| Compound | Space group | Method | Result |
|---|---|---|---|
| BaCoGe | P4/nmm | r²SCAN+rVV10 | nearest-neighbour Co–Ge distance 2.37 angstrom; nearest-neighbour Ba–Ge distance 3.34 angstrom |
| CaPdTe | P-6m2 | r2SCAN | nearest-neighbour Pd–Te distance 2.63 angstrom; nearest-neighbour Ca–Pd distance 3.33 angstrom |
| SrMn3(CO3)4 | R32 | r²SCAN+U | nearest-neighbour C–O distance 1.28 angstrom; nearest-neighbour Mn–O distance 2.12 angstrom; nearest-neighbour Sr–O distance 2.51 angstrom |
| FePdSbO6 | P-31c | r²SCAN+U | nearest-neighbour Sb–O distance 1.99 angstrom; nearest-neighbour Pd–O distance 2.00 angstrom; nearest-neighbour Fe–O distance 2.06 angstrom |
| SiSb | C2/m | r²SCAN+rVV10 | closest Si–Si contact distance 2.33 angstrom; nearest-neighbour Si–Sb distance 2.59 angstrom |
| KBe2CrF8 | R-3 | r²SCAN+U | nearest-neighbour Be–F distance 1.48 angstrom; nearest-neighbour Cr–F distance 1.91 angstrom; nearest-neighbour K–F distance 2.82 angstrom |
| rhombohedral C60 polymer (carbon) | - | r²SCAN+rVV10 | closest C–C contact distance 1.35 angstrom |
| La2Pd4CuSi3 | P-4m2 | r2SCAN | nearest-neighbour Pd–Si distance 2.42 angstrom; nearest-neighbour Pd–Cu distance 2.50 angstrom; nearest-neighbour La–Cu distance 3.21 angstrom |